DFT results

TlPuO3(SeO3) (space group P1, No. 1) | DFT (r2SCAN) | total moment μ_tot 1.00 μB per formula unit
La3TiO6 (space group P-62m, No. 189) | DFT (r2SCAN) (remark: another spin order may be lower) | total moment μ_tot 0.76 μB per formula unit
CoPtNi6 (space group Pmm2) | DFT (r2SCAN) (remark: another spin order may be lower) | total moment μ_tot 6.71 μB per formula unit
Mn3Se2 (space group P4mm) | DFT-PBE (remark: another spin order may be lower) | total moment μ_tot 5.77 μB per formula unit